ZrRhZn2 (Fm-3m) by r²SCAN => average energy of the filled Rh d states -2.20 eV